Computed values

With VASP (PBEsol), we obtain for CuAlO2, doped with 10^15.8 cm⁻³ Mg, grown at 500 °C with anion share 1 and copper share 0.5 and 10^−2 bar of hydrogen, annealed at 500 °C (remark: hydrogen from H2 or its compound with the anion, whichever gives it the lower chemical potential) a log₁₀ of the solute saturation concentration in cm⁻³ of 21.47 and a supersaturation expressed as a chemical potential difference of -1.14 eV. With VASP (PBEsol), we obtain for WS2–MoS2 mixed crystal with 25% MoS2 and Hf impurities at a density of 10^19 cm⁻³ (growth conditions: 1100 °C, anion share 0.6) a log₁₀ of the solute saturation concentration in cm⁻³ of 17.87 and a supersaturation expressed as a chemical potential difference of 0.368 eV. Calculations on 10^20.56 cm⁻³ Be-doped GaSb from growth at 700 °C and anion share 0.9 with HSE (33% exact exchange) defect energies in mass action yield a log₁₀ of the solute saturation concentration in cm⁻³ of 20.23.